Simulation summary

## calcium zinc oxysulfide [#186]
HSEsol results
cell volume: 135.3 Å³
number of formula units Z: 2

## SrCa3Rh [#221]
PET-OMAD-S (machine-learned potential) results
volume of the conventional unit cell (5 atoms): 172.6 Å³